Computed values

According to rev-vdW-DF2, InLaSe₃ in No. 11 has a volume of the unit cell of 299.8 Å³ and a number of atoms in the cell of 10.